MgSn2O3 (Pnma), tin on the magnesium site (Sn_Mg), optimal growth conditions for forming the defect; r²SCAN with HSE06 band edges; formation energy with the Fermi level at midgap 1.36 eV
In2Te3 (C2/m); r²SCAN+rVV10; opaque-surface solar absorptance α_sol 60 %; visible light transmission (VLT) through a 10 nm film 31 %; hyperbolic spectral bandwidth Δ(ħω) 0.00 eV; mean ε2 over 800–2500 nm (interband only, no Drude term) 6.0
AgNi(CO3)2 (C2/c); r²SCAN+U; EFG tensor eigenvalue Vzz for Ag 9.91 ×10²¹ V/m²; EFG asymmetry parameter η at the Ag site 0.05; EFG tensor eigenvalue Vzz for Ni -2.06 ×10²¹ V/m²; EFG asymmetry parameter η at the Ni site 0.25; size of the Ni NMR quadrupolar coupling CQ 8.05 MHz; Ni NQR frequency ν_NQR (highest line) 4.07 MHz
C12H12N6O8 (P21/c); r²SCAN+rVV10; formation energy -0.42 eV atom⁻¹
CsPuSnSe3 (P21/m); r²SCAN+rVV10; energy above the ground-state hull 19 meV atom⁻¹; cohesive energy (E_coh) 4.04 eV atom⁻¹; ρ 5.73 g/cm³; heat of formation with spin-orbit effects included -1.344 eV atom⁻¹
(001)-oriented 6H-perovskite Ba3LaIr2O9 surface, outermost layer a half-occupied layer of BaO, subsurface O; r²SCAN; half the trace of the surface stress tensor (tensile positive) -1.6 N/m
Zn3GaAl3 (P63/m); r²SCAN; CIE L* 98; a* coordinate in CIELAB color space 0.00; b* coordinate in CIELAB colour space 0.00; chroma (C*ab) 0.00
Fe60Co20P20 glass; r²SCAN (remark: a learned potential made the glass; some cells are partly ordered); mass density 7.39 g/cm³
Ti10AuSb5 (I422); r²SCAN; maximum ρλ over the transport axes 65.8 ×10⁻¹⁶ Ω m²
Ra2YOsO6 (Fm-3m); r²SCAN; minimum osmium–oxygen bond distance d_min 1.98 Å; minimum yttrium–oxygen bond distance d_min 2.25 Å; minimum radium–oxygen bond distance d_min 2.99 Å
TiMnPt2 (Pmmm); r²SCAN; electronic density of states at the Fermi level N(EF) 0.65 per eV per atom
Zn4In15GaO4N16 (P1); r²SCAN+rVV10; formation energy -0.45 eV atom⁻¹
Li2TlSbO4 (I-42m); PBEsol; min. optical phonon freq. at Γ (imag. as negative) 78.82 cm-1; average ε∞ 4.966; polarization-averaged long-wavelength refractive index 2.229; birefringence (ne − no) -0.058
Co5Ge (P-3m1), pressure: 10 GPa; SCAN+rVV10; net spin moment 1.40 μB per atom
Ge2ON2 (Cmc21), at T = 600 K; r²SCAN; lattice thermal conductivity κL 19 W m-1 K-1; lattice thermal conductivity κ_pure of isotopically pure material 19 W m-1 K-1; lattice contribution to the thermal conductivity with 100 nm grains 9.6 W m-1 K-1; lattice thermal diffusivity (D_lat) 7.1 mm²/s; CV 2.64 MJ/(m³ K); heat-capacity-weighted relative anharmonic linewidth (% of phonon frequency) 1.4
LiHoSe2 (R-3m); r²SCAN; mh (∥ ab) 1.8 m0; c-axis hole effective mass 0.36 m0